Computed values

* PbIn₂Cl₆ [R3]: DFT-r2SCAN unit cell volume (hexagonal axes, 27 atoms) 785.6 Å³
* Zn₂PdMg₃Y₃ [P6̄2m]: DFT-r2SCAN unit cell volume (Z = 1) 202.0 Å³
* wurtzite CoO [P63mc]: r2SCAN+U unit cell volume 47.72 Å³, number of formula units Z 2
* La₂Mg₂Sb₂N [I4/mmm]: DFT-HSE06 unit cell volume 334.9 Å³, number of atoms in the cell 14, volume per atom 23.92 Å³
* TaWN2 [P31m]: DFT-r2SCAN unit cell volume 133.5 Å³, number of atoms in the cell 12
* FeBiBa₂S₅ [Pnma]: DFT (LDA) unit cell volume (Z = 4) 863.3 Å³
* AuLa₅Te₄ [I4/m]: DFT-r2SCAN unit cell volume 671.6 Å³, number of atoms in the cell 20
* Hg₆CdCaS₈ [P4̄2m]: SevenNet-0 (machine-learned potential) unit cell volume (16 atoms) 440.9 Å³